First-principles data

* Mg2HgTe3 (space group Cc): a learned potential, harmonic, on a structure that the potential relaxed and DFT didn't upper edge divided by lower edge of the lowest-frequency gap in the phonon spectrum computed with a machine-learning force field (1 without a gap) 1.73, MLIP zero-point energy E_ZPE 25.7 meV atom⁻¹, vibrational entropy at 298 K from a machine-learning potential 255.0 J/(mol K)